Computed values

compound & space group & theory & result \\
\hline
CaAg2MgCl6 & R3 & r²SCAN & cell volume (hexagonal axes, 30 atoms) 713.1 Å³ \\
Cs3PdSb & Cmcm, No. 63 & r²SCAN & volume of the conventional unit cell 915.6 Å³; number of formula units Z 4; volume per atom 45.78 Å³ \\
Sr3VPO8 & R3m, No. 160 & r²SCAN+D3(BJ)-ATM & unit cell volume (hexagonal axes, Z = 3) 519.1 Å³ \\
Fe2Co2N & P4/mmm, No. 123 & MACE-MPA-0 (machine-learned potential) & unit cell volume 52.55 Å³; number of atoms in the cell 5 \\
Ru4Ga2Al2Si & I4/mmm, No. 139 & r²SCAN & conventional cell volume (Z = 2) 238.3 Å³ \\
B3P2Sb & Imm2, No. 44 & r²SCAN & volume of the unit cell 162.3 Å³; number of atoms in the cell 12 \\
LaFeGe2 & P21/m, No. 11 & r²SCAN & cell volume V 154.1 Å³; number of atoms in the cell 8; volume per atom 19.26 Å³ \\
CaPaCl6 & C2/m & r²SCAN+rVV10 & unit-cell volume (16 atoms) 474.6 Å³; volume per atom 29.66 Å³ \\
Cs2SnVBr6 & Fm-3m, No. 225 & r²SCAN+U+rVV10 & volume of the conventional unit cell (40 atoms) 1362 Å³ \\
Ba3NbCuAs4 & P21/m, No. 11 & HSE & unit cell volume (18 atoms) 553.7 Å³ \\
CuAl3 & P4/mmm, No. 123 & GGA-PBEsol & unit cell volume 59.01 Å³; number of atoms in the cell 4; volume per atom 14.75 Å³ \\
CuAsCl4 & C2/m & DFT-LDA & unit cell volume (12 atoms) 253.6 Å³; volume per atom 21.14 Å³ \\